With PBEsol, we obtain for half-Heusler lithium zinc phosphide a volume of the unit cell of 182.9 Å³ and a number of formula units Z of 4.
With SevenNet-l3i5 (machine-learned potential), we obtain for RbAgO₂ in Pmmm a volume of the unit cell (4 atoms) of 75.00 Å³ and a volume per atom of 18.75 Å³.
Calculations on B₂Se₂ClF in Amm2 with HSE06+D3 yield a volume of the unit cell of 592.0 Å³ and a number of formula units Z of 4.
With r2SCAN, we obtain for HfNbC2 in R-3m a volume of the unit cell (hexagonal axes, Z = 3) of 141.7 Å³.
Calculations on Ni₃Zn in Pm3̄m with PBEsol yield a volume of the unit cell of 43.71 Å³ and a number of formula units Z of 1.
Calculations on CuHgZnGaTe₄ in I4̄ with HSE06 yield a volume of the unit cell (16 atoms) of 475.8 Å³ and a volume per atom of 29.74 Å³.
With MACE-MPA-0 (machine-learned potential), we obtain for CrAl2 in I41/amd a volume of the unit cell of 347.0 Å³ and a number of atoms in the cell of 24.
With HSE06, we obtain for SiO₂ (silica) in P2₁ a volume of the unit cell (12 atoms) of 187.0 Å³.
Calculations on Li2TlPO4 in I-42m with PBEsol yield a volume of the unit cell of 197.6 Å³ and a number of atoms in the cell of 16.
With LDA, we obtain for Al₄Sb₃Bi in Pmm2 a volume of the unit cell of 231.6 Å³, a number of atoms in the cell of 8 and a volume per atom of 28.95 Å³.
Calculations on Zn2PBr in P-6m2 with SevenNet-0 (machine-learned potential) yield a volume of the unit cell of 90.87 Å³ and a number of atoms in the cell of 4.
Calculations on Bi₂PbSnO₆ in Pmm2 with PBE yield a volume of the unit cell of 180.2 Å³ and a number of formula units Z of 1.
Calculations on Y2Cl3 in C2/m with r2SCAN+rVV10 yield a volume of the unit cell (20 atoms) of 511.4 Å³.
Calculations on Sn₃Si in P6₃mc with PBE yield a volume of the unit cell of 257.2 Å³ and a number of formula units Z of 2.
Calculations on LaBiSbO6 in P21/c with r2SCAN+rVV10 yield a volume of the unit cell of 1061 Å³ and a number of formula units Z of 8.
With PBEsol, we obtain for Pd₃Au in Cmmm a volume of the unit cell (8 atoms) of 121.1 Å³.
With PBEsol, we obtain for Rb₂PbSnIBr₅ in Pmmm a volume of the unit cell of 404.7 Å³ and a number of atoms in the cell of 10.
With r2SCAN, we obtain for V₆MoRu₅ in Cmmm a volume of the unit cell (Z = 2) of 324.7 Å³.
Calculations on FeNi₃S₄ in P4̄3m with PBEsol yield a volume of the unit cell (Z = 1) of 127.9 Å³.
Calculations on Hf2Zr2O in P-3m1 with r2SCAN+rVV10 yield a volume of the unit cell of 92.85 Å³ and a number of formula units Z of 1.
Calculations on Cu₂Ta₂Re₂O₁₁Te₂ in I4/mmm with r2SCAN yield a volume of the unit cell of 625.9 Å³ and a number of formula units Z of 2.
Calculations on MoOSe in P213 with PBE yield a volume of the unit cell (Z = 4) of 180.0 Å³.
Calculations on Hg3ZnS4 in R3m with HSE06 yield a volume of the unit cell (hexagonal axes, 24 atoms) of 585.8 Å³ and a volume per atom of 24.41 Å³.
Calculations on CoAgSi₂As₂ in R3m with PBEsol yield a volume of the unit cell (hexagonal axes, 18 atoms) of 297.0 Å³.
With r2SCAN+D3(BJ), we obtain for Ti₃Se₂S₄ in C2/m a volume of the unit cell (Z = 2) of 361.2 Å³.
Calculations on Fe3Ni in Cmmm with PBEsol yield a volume of the unit cell (Z = 2) of 86.96 Å³.
With PET-OMAD-S (machine-learned potential), we obtain for LuTi₃N₄ in Pm3̄m a volume of the unit cell of 81.14 Å³ and a number of formula units Z of 1.
Calculations on Zn2GaPN4 in I-4 with HSEsol yield a volume of the unit cell of 166.2 Å³ and a number of atoms in the cell of 16.
With PET-MAD-S 1.6 (machine-learned potential), we obtain for CdPbAs₂ in I4̄2d a volume of the unit cell of 478.1 Å³ and a number of atoms in the cell of 16.
With r2SCAN, we obtain for Na₄Sr₂SiP₄ in Cc a volume of the unit cell (44 atoms) of 1081 Å³ and a volume per atom of 24.56 Å³.
Calculations on Pa₂NiC₂ in I4/mmm with r2SCAN yield a volume of the unit cell of 153.5 Å³, a number of formula units Z of 2 and a volume per atom of 15.35 Å³.
Calculations on Ag₃AsO₄ (silver arsenate) in P4̄3n with SevenNet-l3i5 (machine-learned potential) yield a volume of the unit cell (Z = 2) of 243.7 Å³ and a volume per atom of 15.23 Å³.